DFT results

CdCl6Pt in P-31c by r2SCAN+rVV10 → constant-volume heat capacity at 50 K 60.0 J/(mol K), constant-volume heat capacity at 100 K 116.8 J/(mol K), constant-volume heat capacity at 200 K 168.0 J/(mol K), constant-volume heat capacity at 298 K 184.0 J/(mol K), constant-volume heat capacity at 600 K 195.2 J/(mol K), constant-volume heat capacity at 1000 K 198.4 J/(mol K)
BiRuV in P4/nmm by r2SCAN+rVV10 → energy above the convex hull 115 meV/atom, cohesive energy Ec 4.83 eV/atom, DOS at the Fermi level 0.58 per eV per atom, γ_band 4.11 mJ/(mol K²), density 10.84 g/cc, SOC-corrected formation energy -0.073 eV/atom
MgY5 in P4/mmm by r2SCAN → energy above the convex hull 34 meV/atom, cohesive energy Ec 3.72 eV/atom, DOS at the Fermi level 1.03 per eV per atom, γ_band 14.58 mJ/(mol K²), density 4.12 g/cc
N2NiSe2 in C2/m by r2SCAN+rVV10 → constant-volume heat capacity at 50 K 45.0 J/(mol K), constant-volume heat capacity at 100 K 79.5 J/(mol K), constant-volume heat capacity at 200 K 103.5 J/(mol K), constant-volume heat capacity at 298 K 110.0 J/(mol K), constant-volume heat capacity at 600 K 115.5 J/(mol K), constant-volume heat capacity at 1000 K 119.0 J/(mol K)
Al4La3Pt2 in C2/m by r2SCAN → energy above the convex hull 60 meV/atom, cohesive energy Ec 5.04 eV/atom, DOS at the Fermi level 0.75 per eV per atom, γ_band 16.02 mJ/(mol K²), density 7.12 g/cc, SOC-corrected formation energy -0.868 eV/atom
double perovskite Lu2MnNiO6 by r2SCAN+U → S_vib(50 K) 13 J/(mol K), S_vib(100 K) 47 J/(mol K), S_vib(200 K) 123 J/(mol K), S_vib(298 K) 192 J/(mol K), S_vib(600 K) 342 J/(mol K), S_vib(1000 K) 464 J/(mol K)
Cs2Ge2S5 in C2/c by r2SCAN+rVV10 → S_vib(50 K) 64.8 J/(mol K), S_vib(100 K) 143.1 J/(mol K), S_vib(200 K) 255.6 J/(mol K), S_vib(298 K) 333.9 J/(mol K), S_vib(600 K) 483.3 J/(mol K), S_vib(1000 K) 595.8 J/(mol K)
Co2Fe8Ge in C2/m by r2SCAN → energy above the convex hull 53 meV/atom, cohesive energy Ec 4.67 eV/atom, DOS at the Fermi level 0.49 per eV per atom, γ_band 12.6 mJ/(mol K²), density 8.17 g/cc
Mn3Pd12V in P4/mmm by r2SCAN → energy above the convex hull 5 meV/atom, cohesive energy Ec 4.32 eV/atom, DOS at the Fermi level 0.79 per eV per atom, γ_band 29.8 mJ/(mol K²), density 10.5 g/cc
InMoO4 in C2/c by r2SCAN+U → constant-volume heat capacity at 50 K 16.8 J/(mol K), constant-volume heat capacity at 100 K 46.8 J/(mol K), constant-volume heat capacity at 200 K 90.0 J/(mol K), constant-volume heat capacity at 298 K 113.4 J/(mol K), constant-volume heat capacity at 600 K 138.0 J/(mol K), constant-volume heat capacity at 1000 K 145.2 J/(mol K)
Ba2CuO6Te in P-1 by r2SCAN → constant-volume heat capacity at 50 K 49 J/(mol K), constant-volume heat capacity at 100 K 104 J/(mol K), constant-volume heat capacity at 200 K 170 J/(mol K), constant-volume heat capacity at 298 K 203 J/(mol K), constant-volume heat capacity at 600 K 235 J/(mol K), constant-volume heat capacity at 1000 K 244 J/(mol K)
Ag5BaCd in I-4m2 by r2SCAN → energy above the convex hull 25 meV/atom, cohesive energy Ec 2.65 eV/atom, DOS at the Fermi level 0.49 per eV per atom, γ_band 8.05 mJ/(mol K²), density 8.57 g/cc
P2Pd7Te2Zn in I4/mmm by r2SCAN → energy above the convex hull 79 meV/atom, cohesive energy Ec 3.87 eV/atom, DOS at the Fermi level 0.39 per eV per atom, γ_band 11.0 mJ/(mol K²), density 8.64 g/cc, SOC-corrected formation energy -0.415 eV/atom
Fe2Rh9Pd in P4/mmm by r2SCAN → energy above the convex hull 47 meV/atom, cohesive energy Ec 5.24 eV/atom, DOS at the Fermi level 1.15 per eV per atom, γ_band 32.6 mJ/(mol K²), density 11.59 g/cc
CoCuNi in P3m1 by PBEsol+DMFT → electronic specific heat coefficient Cel/T 51.00 mJ/(mol K²)
rock-salt ScSe in Fm-3m by r2SCAN+rVV10, harmonic → ratio of the frequencies just above and just below the lowest phonon gap in r2SCAN (1 for a gapless spectrum) 1, zero-point energy (r2SCAN) 29.4 meV/atom, r2SCAN vibrational entropy at 298 K 69.4 J/(mol K)
MoN4Zr4 in I4/m, -1.5% biaxial strain in the (001) plane by PBEsol+DMFT → electronic specific heat coefficient Cel/T 4.707 mJ/(mol K²)
Hf4N4Ta in I4/m by r2SCAN → energy above the convex hull 74 meV/atom, cohesive energy Ec 7.47 eV/atom, DOS at the Fermi level 0.27 per eV per atom, γ_band 5.76 mJ/(mol K²), density 14.04 g/cc, SOC-corrected formation energy -1.628 eV/atom
KTlAgCl4 in Cmcm by r2SCAN+rVV10 → energy above the convex hull 67 meV/atom, cohesive energy Ec 2.93 eV/atom, DOS at the Fermi level 0.36 per eV per atom, γ_band 5.88 mJ/(mol K²), density 4.24 g/cc, SOC-corrected formation energy -1.237 eV/atom
BaCuO2(O2) in P-1 by r2SCAN → S_vib(50 K) 16.2 J/(mol K), S_vib(100 K) 48.0 J/(mol K), S_vib(200 K) 104.4 J/(mol K), S_vib(298 K) 148.2 J/(mol K), S_vib(600 K) 238.8 J/(mol K), S_vib(1000 K) 311.4 J/(mol K)
Mn4Co8Ga3Ge in R-3m by r2SCAN → energy above the convex hull 1 meV/atom, cohesive energy Ec 4.18 eV/atom, DOS at the Fermi level 0.53 per eV per atom, γ_band 20.0 mJ/(mol K²), density 8.83 g/cc
melt-quenched amorphous Sb0.47Te0.38Ge0.15 by r2SCAN+rVV10 (remark: a learned potential made the glass) → S_vib(300 K) 5.77 k_B per atom, ZPVE 18.7 meV/atom
AlAuMn in P6_3/mmc by r2SCAN → energy above the convex hull 9 meV/atom, cohesive energy Ec 3.82 eV/atom, DOS at the Fermi level 0.27 per eV per atom, γ_band 1.89 mJ/(mol K²), density 9.74 g/cc, SOC-corrected formation energy -0.433 eV/atom
Mo3S2Se6V in Pm by PBEsol+DMFT → electronic specific heat coefficient Cel/T 10.42 mJ/(mol K²)